Computed values

Q: What does PBE give for tetragonal LuLiO2 (space group I41/amd)?
A: The unit cell volume is 195.2 Å³ and the number of atoms in the cell is 16.

Task: estimate the r2SCAN+rVV10 result for trigonal Y2LaP3 (space group P-3m1).
Answer: unit cell volume 1898 Å³ and number of formula units Z 13

Q: What does r2SCAN+rVV10 give for tetragonal Cu2BaTe2 (space group I4/mmm)?
A: The unit cell volume is 253.6 Å³ and the number of formula units Z is 2.

Q: What does r²SCAN give for hexagonal Ca3As2P (space group P-62m)?
A: The unit cell volume (Z = 2) is 307.8 Å³.

Task: estimate the SCAN+rVV10 result for Mg3SnSe4 (space group I-42m).
Answer: unit cell volume (16 atoms) 456.2 Å³

Task: estimate the PET-MAD-S 1.6 (machine-learned potential) result for tetragonal In3Ru (space group P42/mnm).
Answer: unit cell volume 356.2 Å³ and number of atoms in the cell 16

Task: estimate the PBEsol result for Cr2RuPt (space group Pmmm).
Answer: unit cell volume (4 atoms) 50.93 Å³

Task: estimate the r2SCAN+rVV10 result for tetragonal Sn4CaTe5 (space group I4/m).
Answer: unit cell volume (Z = 2) 639.6 Å³

Q: What does PBEsol give for tetragonal Ca4Zn2N2BiSb (space group I4/mmm)?
A: The unit cell volume (Z = 2) is 397.2 Å³ and the volume per atom is 19.86 Å³.

Task: estimate the PBEsol result for tetragonal Al2AsSb (space group P-4m2).
Answer: unit cell volume (4 atoms) 103.7 Å³

Q: What does PBEsol give for orthorhombic Ni2Pd3Fe3 (space group Pmmm)?
A: The unit cell volume is 99.88 Å³ and the number of formula units Z is 1.

Q: What does r²SCAN give for Y2SiSe (space group I41/amd)?
A: The unit cell volume is 395.4 Å³ and the number of atoms in the cell is 16.

Task: estimate the HSE06 result for Sc4GeSe2Te (space group P2/m).
Answer: unit cell volume (Z = 1) 173.6 Å³

Q: What does r2SCAN+rVV10+SOC give for W2CSi (space group Imm2)?
A: The unit cell volume is 101.5 Å³, the number of atoms in the cell is 8 and the volume per atom is 12.68 Å³.

Task: estimate the r2SCANh result for orthorhombic YMn2CmO3Te2 (space group C222).
Answer: unit cell volume 679.0 Å³ and number of atoms in the cell 36

Task: estimate the PBE result for K2ClF (space group P4/mmm).
Answer: unit cell volume 109.1 Å³, number of atoms in the cell 4 and volume per atom 27.28 Å³